r²SCAN predicts that Sc3PtGa2Al3(10-10) (space group P-62m, no. 189) (5.8 Å film) has an E_vac − EF of 3.69 eV.
r²SCAN gives Zr2AgAl2 (space group P4/mbm, no. 127) a formation energy per atom of -0.40 eV/atom.
r²SCAN+U predicts that NaTiO2 (space group C2/m, no. 12) has a size of the Ti NMR quadrupolar coupling CQ of 25.6 MHz, a highest-frequency Ti NQR line of 4.99 MHz, an electric field gradient (EFG) Vzz at oxygen nuclei of -1.15 ×10²¹ V/m², an O quadrupolar asymmetry parameter ηQ of 0.14, a size of the O NMR quadrupolar coupling CQ of 0.715 MHz and a highest-frequency O NQR line of 0.214 MHz.
HSE06 gives Ba8Al10O5(BO3)12 (space group P-1, no. 2) an optical permittivity ε_opt of 2.69, a refractive index of 1.64, a birefringence of 0.056, a normal-incidence reflectivity from ε∞ of 0.059 and an electronic part of the polarisability (αel) of 80.0 Å³ per formula unit.
ADP (force field) gives hcp nickel (space group P63/mmc, no. 194) (+4.5% shear strain between [1-100] and [11-20]) a softest optical mode frequency at q = 0 (negative if unstable) of 132.7 1/cm.
r²SCAN predicts that MgCr5Se8 (space group F-43m, no. 216) has a Js of 0.62 T and a P(EF) of 100 %.
HSE06 gives La2AgAuIn2Ga4 (space group C2, no. 5) a DOS within ~0.4 eV of EF of 0.240 states/eV per atom and a mixing energy relative to LaAuInGa2 and LaAgInGa2 in the Imm2 structure of 2.243 meV per atom.
r²SCANh gives GaAl7Te16O44 (space group P1, no. 1) a formation energy per atom of -1.68 eV/atom.